Simulation summary

crystal  symmetry  theory  remark  energy of mixing from YB2 and MgB2 in the P6/mmm structure [meV/atom]
Y2MgB6  R-3m  revPBE  doubtful: it includes the strain energy of another functional's geometry  29.04